Calculations on zinc-blende gallium bismuthide (F-43m) with DFT (r2SCAN) yield a net magnetic moment of 0.00 μB per formula unit.
With r2SCAN+U, we obtain for lutetium manganese titanium oxide (Lu2MnTiO6) (P21/c) a M_tot per f.u. of 0.00 Bohr magnetons.